DFT results

With r2SCAN, we obtain for hexagonal ordered YTe$_{0.25}$S$_{0.75}$ (space group P6$_3$/mmc) a barycentre of the filled part of the S 3p band referenced to the Fermi energy of -5.58 eV.
Calculations on orthorhombic In$_3$Te (space group Pmmn) with r2SCAN+rVV10 yield a barycentre of the filled part of the Te 5p band referenced to the Fermi energy of -2.88 eV.
Calculations on tetragonal EuMnOsP$_2$ (space group I-4m2) with r2SCAN yield a barycentre of the filled part of the Os 5d band referenced to the Fermi energy of -3.55 eV, a P 3p electron count per atom (filled states) of 3.6 and a barycentre of the filled part of the P 3p band referenced to the Fermi energy of -4.71 eV.
Calculations on monoclinic AgBiSn$_2$Se$_4$ (space group P2/m) with r2SCAN+rVV10 yield a barycentre of the filled part of the Sn 5s band referenced to the Fermi energy of -6.17 eV, a Sn 5p electron count per atom (filled states) of 1.7, a Se 4p electron count per atom (filled states) of 4.6 and a barycentre of the filled part of the Se 4p band referenced to the Fermi energy of -3.37 eV.
Calculations on tetragonal Ba$_2$Sb$_2$Te (space group I4/mmm) with r2SCAN+rVV10 yield a barycentre of the filled part of the Te 5s band referenced to the Fermi energy of -10.70 eV, a Te 5p electron count per atom (filled states) of 5.4 and a barycentre of the filled part of the Te 5p band referenced to the Fermi energy of -2.40 eV.
With r2SCAN+rVV10, we obtain for rhombohedral Y$_8$Ge$_3$TeSe$_4$ (space group R-3m) a barycentre of the filled part of the Te 5s band referenced to the Fermi energy of -12.77 eV, a Te 5p electron count per atom (filled states) of 4.4, a barycentre of the filled part of the Te 5p band referenced to the Fermi energy of -4.39 eV, a Se 4p electron count per atom (filled states) of 4.7 and a barycentre of the filled part of the Se 4p band referenced to the Fermi energy of -4.63 eV.
Calculations on orthorhombic FrLuCuS$_3$ (space group Cmcm) with r2SCAN+rVV10 yield a barycentre of the filled part of the S 3p band referenced to the Fermi energy of -2.35 eV.
Calculations on CaInSnBi (space group Pmmm) with r2SCAN+rVV10 yield a barycentre of the filled part of the Sn 5p band referenced to the Fermi energy of -2.70 eV, a Bi 6s electron count per atom (filled states) of 1.8, a barycentre of the filled part of the Bi 6s band referenced to the Fermi energy of -10.98 eV, a Bi 6p electron count per atom (filled states) of 3.5 and a barycentre of the filled part of the Bi 6p band referenced to the Fermi energy of -2.76 eV.
With r2SCAN, we obtain for Ce2NiS4 (space group P21/m) a barycentre of the filled part of the S 3p band referenced to the Fermi energy of -3.56 eV.